Simulation summary

With DFT (r2SCAN), we obtain for Rb<sub>3</sub>LaF<sub>6</sub> (C2/m, no. 12) a mean Rb Bader volume of 28.2 Å³, a mean La Bader volume of 19.2 Å³ and a mean F Bader volume of 19.8 Å³.

With r2SCAN+rVV10, we obtain for Li<sub>3</sub>SbSe<sub>4</sub> (I-42m, no. 121) a mean Li Bader volume of 3.8 Å³, a mean Sb Bader volume of 22.6 Å³ and a mean Se Bader volume of 41.2 Å³.

Calculations on Ba<sub>4</sub>Cu<sub>3</sub>Au (Pmm2, no. 25) with DFT (r2SCAN) yield a mean Ba Bader volume of 34.6 Å³, a mean Cu Bader volume of 30.7 Å³ and a mean Au Bader volume of 37.5 Å³.

With DFT (r2SCAN), we obtain for SrB<sub>4</sub>S<sub>7</sub> (Pmn2<sub>1</sub>, no. 31) a mean Sr Bader volume of 18.9 Å³, a mean B Bader volume of 3.7 Å³ and a mean S Bader volume of 22.9 Å³.

With DFT (r2SCAN), we obtain for SrLa2Zn3 (P4/mmm) a mean Sr Bader volume of 21.9 Å³, a mean La Bader volume of 25.9 Å³ and a mean Zn Bader volume of 30.2 Å³.

Calculations on LaNbO<sub>3</sub>(TeO<sub>3</sub>) (P-1, no. 2) with DFT (r2SCAN) yield a mean La Bader volume of 18.1 Å³, a mean Nb Bader volume of 9.6 Å³, a mean Te Bader volume of 17.4 Å³ and a mean O Bader volume of 14.3 Å³.

With DFT (r2SCAN), we obtain for Cu<sub>2</sub>Zn<sub>5</sub>Ga<sub>12</sub> (C2/m, no. 12) a mean Cu Bader volume of 14.0 Å³, a mean Zn Bader volume of 16.2 Å³ and a mean Ga Bader volume of 18.1 Å³.

With DFT (r2SCAN), we obtain for W<sub>2</sub>Cr<sub>3</sub>Ge (R-3m, no. 166) a mean W Bader volume of 16.7 Å³, a mean Cr Bader volume of 10.5 Å³ and a mean Ge Bader volume of 14.3 Å³.